First-principles data

Calculations on ZnGeAsP (I212121) with DFT (r2SCAN) yield a vib. entropy (50 K) of 11.6 J/(mol K), a vib. entropy (100 K) of 37.2 J/(mol K), a vib. entropy (200 K) of 84.0 J/(mol K), a vib. entropy (298 K) of 118.4 J/(mol K), a vib. entropy (600 K) of 184.4 J/(mol K) and a vib. entropy (1000 K) of 234.4 J/(mol K).
Calculations on GaTi4C3 MAX phase with r2SCAN, harmonic yield a DFT (r2SCAN) vibrational entropy at T = 298 K of 133.6 J/(mol K), a largest vibrational wavenumber at the Brillouin-zone centre (r2SCAN, LO shift omitted) of 700 cm-1, a phonon ω_min (r2SCAN, negative if imaginary, else 0) of 0 cm-1, a minimum optical phonon frequency at q = 0 (r2SCAN, imaginary given as negative) of 65 cm-1, an average phonon frequency (r2SCAN) of 391 cm-1 and a vibrational zero-point energy at the r²SCAN level of 72.7 meV/atom.
With DFT (r2SCAN), we obtain for Sc6As3TeSe2 (C2/m) an energy above the convex hull of 30 meV/atom, a cohesion energy of 5.01 eV per atom, a Fermi-level density of states of 0.43 per eV per atom, a bare electronic specific heat coefficient γ of 12.2 mJ/(mol K²), a ρ of 5.06 g/cm³ and a spin-orbit-corrected formation energy per atom of -1.662 eV per atom.
Calculations on ZnRhTi4 (P4/mmm) with DFT (r2SCAN) yield an energy above the convex hull of 0.0 meV/atom, a cohesion energy of 4.70 eV per atom, a Fermi-level density of states of 0.63 per eV per atom, a bare electronic specific heat coefficient γ of 8.88 mJ/(mol K²) and a ρ of 6.36 g/cm³.